Q: What does r2SCAN+rVV10 give for Ce4SbTe3 (space group I4/mmm)?
A: The net magnetic moment μ is 0.60 μB/atom.

Task: estimate the r2SCAN+rVV10 result for BiTeCl on PtO2.
Answer: E_bind 12.20 meV Å⁻² and interfacial distance 2.887 Å

Task: estimate the r2SCAN result for Sr2Pt2Sn (space group Immm).
Answer: plasma frequency ωp 4.11 eV, root mean square (RMS) electron velocity on the Fermi surface 5.59 ×10⁵ m/s, λ × ρ0 18.7 ×10⁻¹⁶ Ω m², min. plasma freq. 1.38 eV, ħω_p (max) 6.34 eV and best-axis ρλ 9.02 ×10⁻¹⁶ Ω m²

Task: estimate the r2SCAN+rVV10 result for Sr3SbP (space group P21/c).
Answer: C46 3.0 GPa

Q: What does r2SCAN give for Ca5RhPd4 (space group P4/mmm)?
A: The formation enthalpy is -0.58 eV/atom.

Q: What does r2SCAN give for NpCuSbO (space group P4/nmm)?
A: The atomic volume is 18.2 Å³ per atom.

Task: estimate the r2SCAN result for argon interstitial migration in Si3N4 (β-phase, charge state 0) (remark: this method missed its lab check).
Answer: migration barrier along [0 0 1] 0.05 eV

Task: estimate the r2SCAN+rVV10 result for La6Ge2Te3S (space group C2/m).
Answer: unscreened Drude plasma frequency ħω_p 3.11 eV, smallest eigenvalue of the unscreened plasma frequency tensor 2.74 eV, lowest bulk plasmon energy 13.47 eV, αs (opaque sample) 66 %, T_lum (film thickness 10 nm) 51 % and hyperbolic bandwidth 0.00 eV